We ran r2SCAN+rVV10 on BaHfBi2 (R-3m, rhombohedral) and found that its permittivity at 633 nm (ε1) is 3.6 and its permittivity at 633 nm (ε2) is 11.
We ran r2SCAN meta-GGA on Sr2BN2H (Pnma, orthorhombic) and found that its formation energy is -1.15 eV/atom.